r2SCAN+rVV10 run on Sr2ZnO2IBr (space group I4mm, #107) finished: average Bader volume of Sr = 17.2 Å^3, average Bader volume of Zn = 10.1 Å^3, average Bader volume of O = 13.5 Å^3, average Bader volume of I = 43.9 Å^3, average Bader volume of Br = 34.6 Å^3
DFT-r2SCAN run on LaHfCuAs3 (space group P21/m, #11) finished: average Bader volume of La = 22.2 Å^3, average Bader volume of Hf = 14.1 Å^3, average Bader volume of Cu = 13.4 Å^3, average Bader volume of As = 28.5 Å^3
r2SCAN+U run on Li2CuNiF6 (space group P21/c, #14) finished: average Bader volume of Li = 3.1 Å^3, average Bader volume of Cu = 9.0 Å^3, average Bader volume of Ni = 8.7 Å^3, average Bader volume of F = 12.7 Å^3
DFT-r2SCAN run on Ag2Se2O7 (space group C2/m) finished: average Bader volume of Ag = 19.6 Å^3, average Bader volume of Se = 8.7 Å^3, average Bader volume of O = 15.7 Å^3
DFT-r2SCAN run on Y3Al4 (space group Cmcm, #63) finished: average Bader volume of Y = 18.4 Å^3, average Bader volume of Al = 27.4 Å^3
r2SCAN+U+rVV10 run on RbCuMn2Cl8 (space group P-3, #147) finished: average Bader volume of Rb = 27.6 Å^3, average Bader volume of Cu = 9.6 Å^3, average Bader volume of Mn = 13.2 Å^3, average Bader volume of Cl = 28.6 Å^3
r2SCAN+rVV10 run on BaCuVTe3 (space group Cmcm, #63) finished: average Bader volume of Ba = 27.3 Å^3, average Bader volume of Cu = 14.8 Å^3, average Bader volume of V = 12.8 Å^3, average Bader volume of Te = 36.7 Å^3
DFT-r2SCAN run on RhCu3 (space group C2/m, #12) finished: average Bader volume of Rh = 15.2 Å^3, average Bader volume of Cu = 11.2 Å^3
r2SCAN+U+rVV10 run on C10H22MnN4O16P4 (space group P-1, #2) finished: average Bader volume of N = 12.4 Å^3, average Bader volume of H = 3.4 Å^3, average Bader volume of Mn = 9.9 Å^3, average Bader volume of C = 9.1 Å^3, average Bader volume of P = 3.5 Å^3, average Bader volume of O = 16.9 Å^3
DFT-r2SCAN run on Ba2(PO4)I (space group P21/c, #14) finished: average Bader volume of Ba = 26.6 Å^3, average Bader volume of P = 2.8 Å^3, average Bader volume of O = 16.4 Å^3, average Bader volume of I = 59.2 Å^3
DFT-r2SCAN run on TiZn2Ga (space group P4/mmm, #123) finished: average Bader volume of Ti = 10.9 Å^3, average Bader volume of Zn = 15.2 Å^3, average Bader volume of Ga = 17.3 Å^3
DFT-r2SCAN run on SrPdPtGa5 (space group Imm2) finished: average Bader volume of Sr = 18.9 Å^3, average Bader volume of Pd = 21.6 Å^3, average Bader volume of Pt = 24.7 Å^3, average Bader volume of Ga = 17.1 Å^3
DFT-r2SCAN run on L21 Ni2MnGa finished: average Bader volume of Ni = 12.6 Å^3, average Bader volume of Mn = 10.6 Å^3, average Bader volume of Ga = 12.3 Å^3
r2SCAN+U run on AgCuAlF6 (space group C2/c, #15) finished: average Bader volume of Ag = 20.3 Å^3, average Bader volume of Cu = 9.1 Å^3, average Bader volume of Al = 3.0 Å^3, average Bader volume of F = 14.1 Å^3
r2SCAN+U run on RbPuBrCl3 (space group C2/m, #12) finished: average Bader volume of Rb = 29.8 Å^3, average Bader volume of Pu = 20.7 Å^3, average Bader volume of Br = 37.6 Å^3, average Bader volume of Cl = 33.7 Å^3
DFT-r2SCAN run on Ca2Ni3Ga4 (space group Fmmm, #69) finished: average Bader volume of Ca = 13.2 Å^3, average Bader volume of Ni = 15.4 Å^3, average Bader volume of Ga = 19.8 Å^3
DFT-r2SCAN run on Ag2Zn7Al2 (space group C2/m, #12) finished: average Bader volume of Ag = 19.0 Å^3, average Bader volume of Zn = 15.9 Å^3, average Bader volume of Al = 11.7 Å^3
DFT-r2SCAN run on La5InGa2 (space group I4/mcm, #140) finished: average Bader volume of La = 29.1 Å^3, average Bader volume of In = 42.5 Å^3, average Bader volume of Ga = 32.0 Å^3
DFT-r2SCAN run on CoS2 (space group Pa-3) finished: average Bader volume of Co = 9.8 Å^3, average Bader volume of S = 16.2 Å^3
DFT-r2SCAN run on Au2PdGa (space group P4/mmm, #123) finished: average Bader volume of Au = 18.2 Å^3, average Bader volume of Pd = 15.8 Å^3, average Bader volume of Ga = 12.5 Å^3
r2SCAN+rVV10 run on Cs4USe4 (space group I-42m, #121) finished: average Bader volume of Cs = 41.5 Å^3, average Bader volume of U = 23.5 Å^3, average Bader volume of Se = 49.3 Å^3
DFT-r2SCAN run on LaZn2Sn2 (space group I4/mmm, #139) finished: average Bader volume of La = 24.9 Å^3, average Bader volume of Zn = 18.6 Å^3, average Bader volume of Sn = 27.7 Å^3
r2SCAN+rVV10 run on Sc3Bi2As (space group Fddd, #70) finished: average Bader volume of Sc = 12.1 Å^3, average Bader volume of Bi = 38.8 Å^3, average Bader volume of As = 32.8 Å^3
DFT-r2SCAN run on WMoNi6 (space group Pmm2) finished: average Bader volume of W = 13.5 Å^3, average Bader volume of Mo = 12.8 Å^3, average Bader volume of Ni = 11.0 Å^3